Computed values

Task: estimate the r2SCAN+D3(BJ) result for PbZn₃Te₄ (space group R3m) (remark: doubtful: it includes the strain energy of another functional's geometry).
Answer: formation energy -0.43 eV per atom

Task: estimate the r2SCAN meta-GGA result for BaCaAg4 (space group Pmma) (2 + 2 superlattice).
Answer: formation energy -0.24 eV per atom

Task: estimate the r2SCAN meta-GGA result for Co₁₂Zn₄N₃ (space group Im3̄m).
Answer: formation energy 0.00 eV per atom

Task: estimate the r2SCAN+rVV10 result for TiZr2S6 (space group C2/m) (remark: doubtful: it includes the strain energy of another functional's geometry).
Answer: formation energy -1.75 eV per atom

Q: What does r2SCAN+rVV10 give for ordered Ba₀.₅Sr₁.₅Pt (space group C2/m)?
A: The formation energy is -0.63 eV per atom.

Q: What does r2SCAN meta-GGA give for K3SbS4 (space group Cmc21)?
A: The formation energy is -1.07 eV per atom.

Q: What does r2SCAN meta-GGA give for TaMo₇F₄₈ (space group I4/m)?
A: The formation energy is -2.69 eV per atom.

Q: What does r2SCAN+rVV10 give for Tl₂BaCa₆Sn₂As₂Se₇ (space group P3̄m1)?
A: The formation energy is -1.61 eV per atom.

Task: estimate the r2SCAN+rVV10 result for Ag2SnSe3 (space group Cmc21).
Answer: formation energy -0.25 eV per atom

Task: estimate the DFT-LDA result for ZrNbMo₂N₄ (space group Pmm2) (remark: doubtful: it includes the strain energy of another functional's geometry).
Answer: formation energy -1.26 eV per atom

Q: What does GGA-PBEsol give for ZrAuAl₅ (space group P4/mmm)?
A: The formation energy is -0.32 eV per atom.

Q: What does r2SCAN meta-GGA give for BaRh₅Sb₂ (space group Immm)?
A: The formation energy is -0.39 eV per atom.

Q: What does r2SCAN meta-GGA give for CaNi2Zn10 (space group Fmmm)?
A: The formation energy is -0.21 eV per atom.

Task: estimate the r2SCAN meta-GGA result for Ca₂Ta₅O₉ (space group P4/mmm).
Answer: formation energy -2.74 eV per atom

Q: What does r2SCAN+rVV10 give for ReNCl4 (space group I4)?
A: The formation energy is -0.65 eV per atom.

Task: estimate the r2SCAN meta-GGA result for Tb₂MgNi₉Cu₃B₃ (space group R3̄m).
Answer: formation energy -0.41 eV per atom